cubic iron(III) fluoride (Pm3̄m) was studied in r2SCAN+U, where its unit cell volume (Z = 1) equals 57.28 Å³.

Within PET-OMat-S (machine-learned potential), niobium chromium aluminum boride (Nb₃CrAl₂B₂) (P3m1) is found to have a unit cell volume (8 atoms) of 116.1 Å³ and a volume per atom of 14.51 Å³.